Compound; Space group; Case; Theory; Remark; Result
Y₅CTe₄; I4; -; r2SCAN+rVV10; -; atomic volume 26.6 Å³ per atom
wurtz-kesterite CZSiS; -; substitutional Al on the Zn site, under the most favorable growth conditions for the defect; r2SCAN with HSE06 band edges; further charges may be stable; "E_f(q = +1, E_F = E_VBM) -0.64 eV; E_f(q = -1, E_F = E_VBM) 4.25 eV; E_f(q = -3, E_F = E_VBM) 11.11 eV"
KHgBC₃N₃Cl; P2₁/c; -; DFT-r2SCAN; -; calculated smallest direct gap including spin–orbit coupling (SOC) 4.23 eV
CdHgSeTe; R3m; -; DFT (LDA); -; atomic volume 30.1 Å³ per atom
Fe₅Co₆Ge; Immm; -; r2SCAN + spin-orbit coupling; -; μ₀M_spin 2.15 T
SrIrP; P2₁3; -; r2SCAN+rVV10; -; enthalpy of formation -1.11 eV/atom
CoPd7; Fm-3m; -; DFT-r2SCAN; -; "DOS near E_F (about ±0.2 eV) 0.955 states/eV per atom; spin polarization near the Fermi level -45.89 %; VRH shear modulus G 66.06 GPa; modulus of elasticity (Hill average) 176.8 GPa; C11 237.2 GPa; C12 154.1 GPa"
K2YO6I; Fm-3m; -; DFT (LDA); -; "Poisson's ratio (Voigt–Reuss–Hill average) 0.245; longitudinal wave speed c_L in a polycrystal 7.127 km s⁻¹; polycrystalline transverse sound velocity 4.142 km s⁻¹; Debye temperature from elastic constants 569.8 K"
MnAgZn; P4/nmm; -; DFT-r2SCAN; -; "shear elastic modulus 30.3 GPa; Young's modulus of elasticity 82.0 GPa; Poisson ratio (ν) 0.35; calculated density 8.27 g/cm³; B 93.5 GPa; universal anisotropy index (5G_V/G_R + K_V/K_R − 6) 8.2"
ZrP₂S₆; P4₂/m; substitutional Se on the S site, Wyckoff position 4j (0.18, 0.84, 0); r2SCAN with HSE06 band edges; -; "ε(2+/0) − E_v 0.15 eV; E_c − ε(2+/0) 2.36 eV"
La2Ge3Te5Se5; Pmn21; wavelength: 633, thickness: 10; DFT-r2SCAN; -; "smallest eigenvalue of the plasma frequency tensor 0.03 eV; plasma frequency anisotropy ω_p,mid/ω_p,max along the principal axes 0.90; power reflection coefficient at 633 nm 34 %; −ε′/ε″ (633 nm) 0.00; L* 66; redness (a*) 0.00"
Cd₂Sb₃I; C2/c; -; r2SCAN+rVV10; -; "distance between the nearest cadmium and antimony atoms 2.80 Å; distance between the nearest cadmium and iodine atoms 2.97 Å"
CePtSi; I4₁md; -; DFT-r2SCAN; -; "bare plasma frequency ω_pl 1.52 eV; square root of the mean-square Fermi velocity 1.41 ×10⁵ m/s; bulk resistivity × electron mean free path 33.7 ×10⁻¹⁶ Ω m²; ω_p,min 1.27 eV; max. plasma freq. 1.63 eV; ρλ product along the best axis 29.9 ×10⁻¹⁶ Ω m²"
WNF; P3; spin polarization neglected; DFT-r2SCAN; -; enthalpy of formation -1.40 eV/atom
BaMnIrO₆; P3̄1c; -; DFT-r2SCAN; -; net magnetic moment μ 0.00 μ_B/atom
Eu₂GeI₆; P3̄1m; -; r2SCAN+rVV10; -; "energy above the convex hull 18 meV/atom; cohesion energy 3.27 eV/atom; calculated density 5.11 g/cm³; ΔE_f with SOC -1.303 eV/atom"
ScZr2P; Cmcm; Se substituting for P, 1 in 6; DFT-HSE06; -; DOS near E_F (about ±0.4 eV) 0.616 states/eV per atom
ScPdGe; P6̄2m; -; DFT-r2SCAN; metallic, and in good metals electrons carry most of the heat; "electronic part of the thermal conductivity at 300 K derived from the electrical resistivity via the W–F law 15 W/m·K; ratio of bulk modulus to shear modulus 2.20; longitudinal sound velocity v_L 5.40 km s⁻¹; S-wave velocity V_S 2.87 km s⁻¹; average elastic wave velocity v_m 3.21 km s⁻¹; characteristic Debye temperature Θ 371 K; theoretical minimum κ_L 0.93 W/m·K"
Co₂NbIn; Fm3̄m; -; DFT-r2SCAN; -; enthalpy of formation -0.13 eV/atom
FeCuSbAsS₆; R3; -; DFT-r2SCAN; -; net magnetic moment μ 0.10 μ_B/atom
Ba3SrN2F2; R3m; -; DFT-r2SCAN; -; "calculated density 5.37 g/cm³; energy relative to competing phases 8 meV/atom; cohesion energy 4.39 eV/atom"
MgBeBN; P-3m1; spin-orbit: if heavy; DFT-r2SCAN; -; r2SCAN resistivity of a square wire of width 8 nm at 300 K, including any spin-orbit correction 52.4 micro-ohm cm
AuAg₂Zn; C2/m; -; HSE12s; -; DOS near E_F (about ±0.4 eV) 0.248 states/eV per atom
amorphous In62Sn24W14 oxide; -; -; r2SCAN+rVV10; a learned potential made the glass; "average Born effective charge of In 3.42 e; average Born effective charge of O -2.15 e; average Born effective charge of Sn 4.09 e; average Born effective charge of W 5.95 e"